DFT results

1. Pr₃NiGa in Pmc2₁, spin-orbit: if heavy: DFT-r2SCAN electrical resistivity of a square nanowire 8 nm wide at 300 K (r2SCAN, with any SOC correction) 193.4 μΩ cm
2. Ti₄NbN in C2/c: DFT-r2SCAN resistivity × MFP, worst axis 26.4 ×10⁻¹⁶ Ω m²
3. Pd₅InS in P4/mmm: DFT-r2SCAN unscreened Drude plasma energy 3.20 eV, lowest bare plasma energy over all polarisations 3.09 eV, Q_LSP (−ε′/ε″) at 633 nm 0.32, solar absorptance of an opaque sample 40 %, visible light transmittance of a 10 nm film 24 %, width of the energy range where the principal components of Re ε differ in sign 0.00 eV
4. Sc5TiRu6 in Cmmm: DFT-r2SCAN Sc-3d N(EF) per eV per Sc atom 0.45, Ti-3d N(EF) per eV per Ti atom 0.67, Ru-4d N(EF) per eV per Ru atom 0.63
5. H-LaBO3 in P21/m: DFT-r2SCAN effective mass of holes at 18° to the bc-plane normal 1.1 m0, mh* (∥ b) 1.1 m0, hole effective mass at 18 degrees from the crystallographic c direction 6.2 m0
6. Si₄GeC₃ in P4̄3m, biaxial ε∥ = -1.6%, (001) plane: optB88-vdW lowest Γ-point phonon frequency excluding acoustic modes (imaginary reported as negative) 215.7 cm^-1
7. NiPd2Pt2 in R-3m: DFT-r2SCAN magnetic moment at the Ni site 1.16 μ_B, magnetic moment at the Pd site 0.35 μ_B, magnetic moment at the Pt site 0.30 μ_B
8. Na8Sb2S in C2/m: r2SCAN+rVV10 electron occupation of the 5s subshell per antimony atom 1.7, Sb 5s-band center vs. VBM (occupied states) -7.91 eV, electron occupation of the 5p subshell per antimony atom 4.8, Sb 5p-band center vs. VBM (occupied states) -0.95 eV, electron occupation of the 3p subshell per sulfur atom 5.3, S 3p-band center vs. VBM (occupied states) -2.56 eV
9. Heusler TiCo₂Al in Fm3̄m, biaxial ε∥ = +3.6%, (001) plane: EAM (force field) lowest Γ-point phonon frequency excluding acoustic modes (imaginary reported as negative) 163.8 cm^-1
10. NaAgAl3Si in P4/nmm: DFT-r2SCAN heat of formation -0.07 eV/atom
11. K₂TlAsCl₆ in R3: r2SCAN+rVV10 me* 0.87 m0
12. TiVSn₂O₈ in Immm: DFT-HSE06 computed VBM–CBM gap 3.02 eV
13. RbOH in Cmc2₁: DFT-r2SCAN electron occupation of the 4p subshell per rubidium atom 6.0, Rb 4p-band center vs. VBM (occupied states) -9.46 eV, electron occupation of the 2p subshell per oxygen atom 5.2, O 2p-band center vs. VBM (occupied states) -1.25 eV, electron occupation of the 1s subshell per hydrogen atom 0.3, H 1s-band center vs. VBM (occupied states) -4.09 eV
14. CdZnSSe in R3m, -1.5% uniaxial strain parallel to [0001]: DFT-r2SCAN strain-induced change in total energy 1.670 meV atom⁻¹, uniaxial tensile stress (negative in compression) -1.358 GPa
15. TlF in P3̄m1: DFT-HSE06 computed VBM–CBM gap 3.95 eV
16. P-3m1 La2O2Se(01-11) on Pm-3m SrTiO3(100): r2SCAN+rVV10 with HSE06 band edges valence band offset Ev(La₂O₂Se) − Ev(SrTiO₃) 1.38 eV, conduction band offset Ec(La₂O₂Se) − Ec(SrTiO₃) 1.30 eV